crystal; symmetry; functional; result
Sc2TiPd3; P2/m; DFT-PBEsol; "unit-cell volume (6 atoms) 101.0 Å³; volume per atom 16.84 Å³"
Sc4Rh5Al; P4/mmm; DFT (r2SCAN); "unit-cell volume 158.6 Å³; number of formula units Z 1; volume per atom 15.86 Å³"
YCd2SbO6; R3; DFT (r2SCAN); unit-cell volume (hexagonal axes, 30 atoms) 395.0 Å³
1T-silicon ditelluride; -; r2SCAN+D3(BJ); "unit-cell volume (Z = 1) 83.30 Å³; volume per atom 27.77 Å³"